{"compound": "Ag₄Ca₃Y", "space_group": "P4/mmm", "method": "r2SCAN meta-GGA", "ε_2 at 3 eV excluding the intraband (Drude) term": 4.3, "ε_2 at 5 eV excluding the intraband (Drude) term": 3.1}
{"compound": "BaZn2As2", "space_group": "P-3m1", "system": "at 300 K", "method": "r2SCAN meta-GGA", "phononic part of the thermal conductivity for heat flow along the crystallographic a axis [W m⁻¹ K⁻¹]": 4.6, "κ_L along b [W m⁻¹ K⁻¹]": 4.6, "κ_lat (c axis) [W m⁻¹ K⁻¹]": 3.1}
{"compound": "Y₂O₃-HfO₂-Ta₂O₅ glass (molar ratio 38.3:43.8:18)", "method": "r2SCAN+rVV10", "remark": "a learned potential made the glass", "vibrational specific heat (harmonic, T = 100 K) [J g⁻¹ K⁻¹]": 0.143, "vibrational specific heat (harmonic, T = 150 K) [J g⁻¹ K⁻¹]": 0.214, "vibrational specific heat (harmonic, T = 200 K) [J g⁻¹ K⁻¹]": 0.267, "vibrational specific heat (harmonic, T = 250 K) [J g⁻¹ K⁻¹]": 0.306, "vibrational specific heat (harmonic, T = 300 K) [J g⁻¹ K⁻¹]": 0.334, "vibrational specific heat (harmonic, T = 400 K) [J g⁻¹ K⁻¹]": 0.370}
{"compound": "Ga₃Sc₄Si", "space_group": "Pmm2", "method": "r2SCAN meta-GGA", "volume per atom [Å3/atom]": 19.4}
{"compound": "LiCaYBr6", "space_group": "P-31c", "method": "r2SCAN+SOC", "spin splitting ΔE_VB [meV]": 0.00, "valence-band spin-splitting strength α_v [eV Å]": 0.00, "CB spin splitting [meV]": 0.00, "linear spin-splitting coefficient of the conduction band [eV Å]": 0.00}
{"compound": "Ca4Se3", "space_group": "R-3m", "system": "+1% biaxial strain in the (11-20) plane", "method": "DFT (PBEsol)", "volume per atom [Å3/atom]": 28.4}
{"compound": "FePS₃", "space_group": "C2/m", "method": "HSE06+D3", "remark": "D3 may have made this false", "E_f [eV atom⁻¹]": -0.61}
{"compound": "Sr3Ag2I8", "space_group": "C2/m", "method": "r2SCAN+rVV10", "E above hull [meV per atom]": 32, "crystal binding energy relative to isolated atoms [eV atom⁻¹]": 3.23, "crystallographic density D_x [g/cc]": 4.60, "heat of formation with spin-orbit effects included [eV atom⁻¹]": -1.379}
{"compound": "R3m MoS2(0001) on P42/nmc Zn3P2(101)", "method": "r2SCAN+rVV10", "work per unit area to separate the interface into two free surfaces [J m-2]": 0.40, "shortest nearest-neighbor distance across the interface [Å]": 2.50, "interfacial dipole [eV]": 0.08}
{"compound": "MgS₃Zn₂", "space_group": "Cmc2₁", "method": "HSE06 hybrid DFT", "net magnetic moment μ [Bohr magnetons per atom]": 0.00}
{"compound": "S₂SeZn₃", "space_group": "Cc", "system": "negative charge carriers (e⁻)", "method": "HSE06+SOC", "absolute Seebeck coefficient S(T = 300 K) at doping level N = 1e+18 cm⁻³ [μV/K]": -274, "absolute Seebeck coefficient S(T = 300 K) at doping level N = 1e+19 cm⁻³ [μV/K]": -107, "absolute Seebeck coefficient S(T = 300 K) at doping level N = 1e+20 cm⁻³ [μV/K]": -27}
{"compound": "TaGe2", "space_group": "Fddd", "method": "PET-OMAD-S (machine-learned potential)", "wavenumber of the lowest-lying optical phonon at the Brillouin zone centre (negative if imaginary) [cm-1]": 104.9}
{"compound": "trigonal As₂Mg₃", "experiment": "As2Mg3 (cubic, Ia-3): band gap 2.6 eV", "method": "HSE06 hybrid DFT", "computed E_g^dir [eV]": 1.73, "computed E_g (with SOC) [eV]": 1.51}
{"compound": "O₅Pb₃Ti", "space_group": "P2₁", "system": "free holes", "method": "HSE06+SOC", "absolute Seebeck coefficient S(T = 600 K) at doping level N = 1e+18 cm⁻³ [μV/K]": 624, "absolute Seebeck coefficient S(T = 600 K) at doping level N = 1e+19 cm⁻³ [μV/K]": 427, "absolute Seebeck coefficient S(T = 600 K) at doping level N = 1e+20 cm⁻³ [μV/K]": 235, "absolute Seebeck coefficient S(T = 600 K) at doping level N = 1e+21 cm⁻³ [μV/K]": 87}
{"compound": "FeMnNbSn", "space_group": "F4̄3m", "method": "DFT-LDA", "wavenumber of the lowest-lying optical phonon at the Brillouin zone centre (negative if imaginary) [cm-1]": 181.6}
{"compound": "cubic ZnSe(100) grown on cubic BaO(100)", "method": "r2SCAN+rVV10 with HSE06 band edges", "ΔE_v (ZnSe relative to BaO) [eV]": 0.89, "ΔE_c (ZnSe relative to BaO) [eV]": 0.00}
{"compound": "C₁₁H₉BrN₄S", "space_group": "Pc", "method": "r2SCAN+rVV10", "shortest C–H bond length [Å]": 1.08, "shortest C–N bond length [Å]": 1.29, "shortest N–N bond length [Å]": 1.36, "shortest C–C bond length [Å]": 1.38, "shortest C–S bond length [Å]": 1.72, "shortest C–Br bond length [Å]": 1.90}
{"compound": "MnCu4Zn5", "space_group": "P4/mmm", "method": "r2SCAN meta-GGA", "G [GPa]": 43.9, "Young's modulus [GPa]": 118, "Poisson coefficient": 0.34, "crystallographic density D_x [g/cc]": 8.23, "bulk modulus of elasticity [GPa]": 123, "universal anisotropy index A^U": 7.0}
{"compound": "Sr2ScGaTe5", "space_group": "Cmc21", "method": "r2SCAN+rVV10", "principal component of the electric field gradient at the scandium site [×10²¹ V/m²]": 0.60, "EFG asymmetry parameter η at the Sc site": 0.94, "unsigned quadrupole coupling constant (QCC) of Sc [MHz]": 3.19, "max. NQR freq. (Sc) [MHz]": 0.618, "principal component of the electric field gradient at the gallium site [×10²¹ V/m²]": -3.85, "EFG asymmetry parameter η at the Ga site": 0.72}
{"compound": "Al₂Fe₃Ga", "space_group": "Pmmm", "method": "r2SCAN+DMFT at 600 K with a fixed double counting, paramagnetic", "DMFT-calculated electronic gap of the paramagnet [eV]": 0.0}
{"compound": "CsK₃Na₂Sb₂", "space_group": "P3m1", "method": "r2SCAN+rVV10 shifted to the HSE06 gap", "computed absorption edge offset above E_g [eV]": 0.21, "direct absorption edge (α = 10 μm⁻¹) [eV]": 2.01, "absorption coefficient at 589 nm from direct transitions [per μm]": 15, "η_max of an ideal 0.5 μm thick solar cell (direct transitions only) [%]": 25.3}
{"compound": "AuBiSn₂", "space_group": "R3̄m", "method": "PET-OMat-S (machine-learned potential)", "stiffness matrix element C44 [GPa]": 37.55, "ν_VRH": 0.334, "polycrystalline P-wave velocity [km/s]": 2.908, "isotropic aggregate V_S [km/s]": 1.454, "Debye temperature (elastic) [K]": 160.7}
{"compound": "Cs₂I₆O₁₈Ti", "space_group": "R3̄", "method": "r2SCAN shifted to the HSE06 gap", "n(0)": 1.99, "clamped-ion dielectric permittivity ε(∞)": 3.95, "real refractive index (589 nm)": 2.05, "birefringence Δn at long wavelengths": 0.062, "birefringence (λ = 589 nm)": 0.059, "reciprocal dispersive power": 22}
{"compound": "MgPd2Sn", "space_group": "Fm-3m", "method": "r2SCAN meta-GGA", "crystallographic density D_x [g/cc]": 8.85, "E_hull (compound itself excluded from the hull) [meV per atom]": -18, "crystal binding energy relative to isolated atoms [eV atom⁻¹]": 3.95, "electronic density of states at the Fermi level N(E_F) [per eV per atom]": 0.33}
{"compound": "MnO₆SnZr", "space_group": "P4₂nm", "method": "r2SCAN+SOC", "magnetocrystalline anisotropy energy per unit volume [MJ/m³]": -0.11, "E_MCA [meV per magnetic atom]": -0.073}
{"compound": "AgHg2GaS4", "space_group": "I-42m", "method": "HSE06 hybrid DFT", "computed electronic band gap [eV]": 1.19}
{"compound": "In4Al2P5Sb", "space_group": "P1", "system": "neutral Al-on-In antisite (site 4 of 4), 48-atom cell, from the pure elements", "method": "r2SCAN meta-GGA", "defect formation energy [eV]": -0.61}
{"compound": "tetragonal TlInTe2", "space_group": "I4/mcm", "system": "at 4.5 GPa", "experiment": "TlInTe2 (I4/mcm) at ambient pressure: band gap 0.86 eV (indirect)", "method": "HSE06 hybrid DFT", "computed electronic band gap [eV]": 0.35}
{"compound": "CaCl₆Rh", "space_group": "R3̄", "method": "optPBE-vdW", "density of electronic states g(E) within roughly 0.2 eV on either side of the Fermi level [states/eV per atom]": 0.828}
{"compound": "C₁₄H₁₉NO₄", "space_group": "P1̄", "method": "r2SCAN+rVV10", "E above hull [meV per atom]": 262, "crystal binding energy relative to isolated atoms [eV atom⁻¹]": 4.62, "crystallographic density D_x [g/cc]": 1.39}
{"compound": "Al₂SrTe₄", "space_group": "P4/nbm", "method": "r2SCAN+rVV10", "largest phonon frequency in the Brillouin zone [cm-1]": 370, "phonon band centre [cm-1]": 149, "first-moment Debye temperature [K]": 285, "largest frequency gap in the phonon band structure [cm-1]": 112, "vibrational zero-point energy [meV per atom]": 27.6, "gravimetric heat capacity at constant volume (298 K) [J g⁻¹ K⁻¹]": 0.252}
{"compound": "CeNaS₄Zr", "space_group": "Imma", "method": "r2SCAN+rVV10", "net magnetic moment μ [Bohr magnetons per atom]": 0.14}